Calculated properties

Crystal & Symmetry & System & Theory & Remark & Result \\
\hline
intermetallic RuIrGa$_2$ & #123 & - & r²SCAN & - & plasma frequency 6.37 eV; √⟨v_F²⟩ 8.13 ×10⁵ m/s; ρλ 10.7 ×10⁻¹⁶ Ω m²; lowest free-carrier plasma energy 6.08 eV; plasma frequency along the direction where it is highest 6.51 eV; ρλ product along the best axis 9.92 ×10⁻¹⁶ Ω m² \\
ThPt2CdBi2 & I-42d & - & r2SCAN+rVV10 & - & calculated density 12.53 g/cm3; ΔE vs. competing phases 99 meV atom⁻¹; atomization energy per atom 4.80 eV atom⁻¹; Fermi-level density of states 0.13 per eV per atom \\
Er$_7$Na$_{24}$SbBr$_{48}$ & #2 & - & r2SCAN+rVV10 & 4f moments left out & net spin moment 0.0 μ_B/atom \\
RbAg$_2$F$_4$ (rubidium silver fluoride) & #70 & - & r²SCAN & the magnetic order is undecided & net spin moment 0.0 μ_B/atom \\
CaSrPo$_2$ & #166 & - & r2SCAN shifted to the HSE06 gap + spin-orbit coupling & - & real part of the refractive index at 589 nm with the electric field perpendicular to c 3.26; n (E ∥ c, λ = 589 nm) 3.27 \\
tantalum dioxide chloride (TaO$_2$Cl) & #63 & - & HSE06 & - & theoretical lowest direct bandgap 4.02 eV; theoretical band-gap energy (incl. SOC) 3.76 eV; calculated density 5.23 g/cm3; ΔE vs. competing phases 19 meV atom⁻¹ \\
CdZnSe$_2$ (cadmium zinc selenide) & #8 & - & r2SCAN+rVV10 shifted to the HSE06 gap & - & long-wavelength refractive index 2.49; high-frequency dielectric constant 6.19; real refractive index (589 nm) 2.76; Δn(λ → ∞) 0.020; birefringence at 589 nm 0.058; absorption threshold for vertical transitions at α = 1 μm⁻¹ 1.92 eV \\
NbHfSrNaO$_6$ & #216 & +1% biaxial strain in the (001) plane & PBE0@PBE & - & theoretical bandgap 5.0 eV \\